| crystal | space group | method | Ca EFG Vzz [10²¹ V/m²] | calcium quadrupole asymmetry parameter | frequency of the highest ⁴³Ca NQR transition [MHz] | ⁴³Ca quadrupolar coupling constant [MHz] |
|---|---|---|---|---|---|---|
| CsCaSb | P6_3/mmc | r2SCAN+rVV10 | 6.63 | 0.00 | 1.40 | 6.54 |